DFT results

monoclinic MgCo3P2 (C2/m, no. 12) | r2SCAN | interband ε2 (0.5 eV): 45 | interband ε2 (0.75 eV): 45 | interband ε2 (1 eV): 32 | interband ε2 (1.25 eV): 29 | interband ε2 (1.5 eV): 28 | interband ε2 (2 eV): 19
Au5Al2Bi (Immm) | r2SCAN | interband ε2 (3 eV): 10 | interband ε2 (5 eV): 4.6